Computed values

compound & space group & system & functional & remark & result \\
\hline
orthorhombic Gd3Os & Pnma, no. 62 & Mössbauer signal from 189Os nuclei & r2SCAN & - & Os IS (vs. 189Ir source) -2.30 mm/s \\
Ti2InN MAX phase & - & - & r2SCAN & - & (ρλ)_max (worst transport axis) 18.0 ×10⁻¹⁶ Ω m² \\
orthorhombic Ga2BiSbO8 & Cmmm, no. 65 & - & N12 & doubtful: the gap is so narrow that the bands may be crossed or inverted & theoretical Eg 0.1 eV \\
monoclinic SnTe2 & C2/m, no. 12 & Se incorporated on the Te sublattice (Se(Te)), site fraction 1/16 & HSE03 & - & density of electronic states g(E) within roughly 0.4 eV on either side of the Fermi level 0.520 states/eV per atom \\
ThFe4P12 & Im-3 & at 300 K & r2SCAN & - & cutoff frequency for 50% of the phonon heat transport in 100 nm grains 192 cm-1; cutoff frequency for 90% of the phonon heat transport in 100 nm grains 285 cm-1 \\
FeRhIr & I4mm & - & r2SCAN & - & Fe–Ir nearest-neighbor distance 2.59 angstrom; Fe–Rh nearest-neighbor distance 2.61 angstrom \\
orthorhombic Ba3Al2Si3 & Cmcm, no. 63 & - & r2SCAN & - & mean atoms-in-molecules (AIM) basin volume for Ba 29.8 Å³; mean atoms-in-molecules (AIM) basin volume for Al 12.6 Å³; mean atoms-in-molecules (AIM) basin volume for Si 37.2 Å³ \\
cubic AgAuSn & F-43m, no. 216 & neutral Au-on-Sn antisite defect (Au(Sn)), 24 atoms per supercell & r2SCAN & - & density of electronic states g(E) within roughly 0.4 eV on either side of the Fermi level 0.363 states/eV per atom \\
orthorhombic WRuB & Pnma, no. 62 & - & r2SCAN & - & bare intraband plasma frequency ħω_p 4.06 eV; minimum principal-axis bare plasma energy ħω_p,min 2.44 eV; solar-weighted absorptance of an optically thick sample 42 %; daylight transmission at 10 nm thickness 16 %; width of the energy range where the principal components of Re ε differ in sign 0.00 eV; absorptive part ε2 of the interband dielectric function averaged from 800 to 2500 nm 38 \\
GdB2 on ZnO(000-1) & - & - & r2SCAN with HSE06 band edges & this method failed its lab check; 4f levels left out & barrier height ΦBp 2.41 eV \\
monoclinic Sn2HfGeN4 & Cm, no. 8 & ε_[010] = +3%, uniaxial & r2SCAN+D3(BJ)-ATM & - & E_strained − E_unstrained 7.555 meV atom⁻¹; axial stress under uniaxial loading (tensile positive) 5.237 GPa \\
tetragonal FeCo7 & P4/mmm, no. 123 & - & r2SCAN & - & volume per atom 11 Å³/atom \\